{"formula": "HfTaRh6", "sg": "P4/mmm", "xc": "r2SCAN+SOC", "unit cell volume (Z = 1) [Å³]": 117.6, "volume per atom [Å³]": 14.70}
{"formula": "KGeBr3", "sg": "Cc", "xc": "r2SCAN+rVV10", "volume of the conventional unit cell (Z = 4) [Å³]": 662.4}
{"formula": "Zr3VSb2As2", "sg": "P-6m2", "xc": "SevenNet-0 (machine-learned potential)", "volume of the conventional unit cell [Å³]": 343.1, "number of atoms in the cell": 16}
{"formula": "MnInGaTe4", "sg": "I-4", "xc": "r2SCAN meta-GGA", "remark": "not the ground state", "volume of the unit cell (14 atoms) [Å³]": 468.0, "volume per atom [Å³]": 33.43}
{"formula": "Sc3LiAl2", "sg": "P4/mmm", "xc": "HSE06 hybrid DFT", "unit cell volume (Z = 1) [Å³]": 119.3, "volume per atom [Å³]": 19.89}
{"formula": "Ca2CrO3I", "sg": "P4/nmm", "xc": "r2SCAN+rVV10", "conventional cell volume (Z = 2) [Å³]": 231.8}
{"formula": "BaSrHf2O6", "sg": "P4/mmm", "xc": "r2SCAN meta-GGA", "cell volume [Å³]": 142.7, "number of formula units Z": 1}
{"formula": "SrZnPF", "sg": "P4/nmm", "xc": "r2SCAN+rVV10", "unit cell volume [Å³]": 143.0, "number of atoms in the cell": 8}
{"formula": "Cu2CdSiS4", "sg": "C2", "xc": "PET-OMat-S (machine-learned potential)", "unit cell volume [Å³]": 313.8, "number of formula units Z": 2}
{"formula": "Ag2Au7Cu", "sg": "Pm", "xc": "HISS", "unit cell volume (Z = 1) [Å³]": 170.1}
{"formula": "Zn2Al2SiGeO8F2", "sg": "C2", "xc": "HSE06 hybrid DFT", "unit cell volume [Å³]": 329.0, "number of formula units Z": 2}
{"formula": "MgRhBi2", "sg": "P-3m1", "xc": "r2SCAN meta-GGA", "conventional cell volume [Å³]": 95.84, "number of atoms in the cell": 4, "volume per atom [Å³]": 23.96}